Calculated properties

According to DFT-r2SCAN, Ag2Cu2NpS4 (space group C2/m) has an electron effective mass along b of 2.8 m_e, an electron effective mass at 7° from the a axis of 3.2 m_e and an electron effective mass at 7° from the normal to the ab plane of 9.0 m_e. At the DFT-r2SCAN level, monoclinic ordered Cs0.5Na0.5Ge (space group #14) shows an effective mass of electrons at an angle of 6° to the normal of the (100) plane of 0.30 m_e, a me* (6° from [001]) of 0.52 m_e and an electron effective mass along b of 2.0 m_e.